Simulation summary

| formula | space group | functional | wire-grid polarizer extinction ratio at 248 nm [dB] | 248 nm transmittance as a wire-grid polarizer [%] |
|---|---|---|---|---|
| Ta$_3$SiN$_4$ | Pm$\bar{3}$m | Meep, on r2SCAN | 17.3 | 41 |